DFT results

Formula & Symmetry & System & Functional & Remark & Result \\
\hline
Ni3Pt & Pmm2 & - & DFT (r2SCAN) & - & unscreened intraband plasma energy 5.75 eV; lowest of the three principal unscreened plasma energies 5.30 eV; lowest-energy plasmon 23.40 eV; LSPR quality factor −ε′/ε″ (λ = 633 nm) 0.72; solar absorptance α_s (opaque) 28 %; visible transmittance T_vis at a film thickness of 10 nm 20 % \\
Sc2Mg2InGa & P-6m2 & - & DFT (r2SCAN) & - & plasma frequency ω_p 3.41 eV; v_F,rms 3.78 ×10⁵ m/s; product of electrical resistivity ρ and carrier mean free path λ 18.3 ×10⁻¹⁶ Ω m²; minimum unscreened plasma frequency 3.31 eV; maximum plasma frequency 3.47 eV; resistivity scaling figure of merit ρλ for the best axis 17.4 ×10⁻¹⁶ Ω m² \\
P63/mmc AlTi4N3(0001) on P-3m1 Ge2Sb2Te5(0001) & - & - & r2SCAN+rVV10 & - & smallest cross-interface atomic separation 2.64 angstrom; interface dipole Δ 0.69 eV \\
Mo3Zn3N & Fd-3m & Cl_i & DFT (r2SCAN) & with one N atom pushed out of its site & change in cell volume induced by one extra chlorine atom 21.6 Å3 \\
Sb3O3(BO3) & P63/m & - & hybrid DFT (HSE06) & - & computed band gap 4.7 eV \\
MnGaF5 & C2/c & - & r2SCAN+U and HSE06 & - & wavenumber of the most intense infrared band 579 1/cm; IR intensity of the most intense mode 441 km/mol; sum of IR intensities 1844 km/mol; highest polar LO phonon frequency 685 1/cm \\
AlGeSe & R-3m & - & r2SCAN+rVV10 & - & centre of gravity of the occupied Se 4p states with respect to the top of the valence band -4.20 eV \\
CuSnBiSe3 & P21/m & - & hybrid DFT (HSE06) & - & computed largest E_g near the Fermi energy 1.061 eV; computed energy gap between occupied and unoccupied states 1.061 eV \\
Zr3Ru & Immm & - & DFT (r2SCAN) & - & density of states at the Fermi level 0.95 per eV per atom \\
PdNO2F6 & Cmmm & - & HSE06+D3(BJ) & - & maximum atom-resolved spin moment 0.483 Bohr magnetons \\
HgZnS2 & P3m1 & - & r2SCAN shifted to the HSE06 gap & - & ordinary-ray index of refraction at a wavelength of 589 nm 2.61; refractive index along the c axis at 589 nm 2.93 \\
UOI & C2/m & - & hybrid DFT (HSE06) & - & computed minimum direct energy gap 2.03 eV \\